r2SCAN meta-GGA predicts that NaAuPb (Imm2) has a total spin moment of 0.00 μB/formula unit.

DFT (PBE) gives tetragonal YNi₄Zn₈ (I4/mmm, tetragonal) a net moment of 0.00 μB/formula unit.

r2SCAN meta-GGA gives tetragonal MoNi₅ (P4/mmm, tetragonal) (remark: another spin order may be lower) a net magnetic moment of 2.99 μB per formula unit.

r2SCAN meta-GGA predicts that monoclinic La₂ZrO₅ (P2₁/m, monoclinic) has a net magnetic moment of 0.00 μB per formula unit.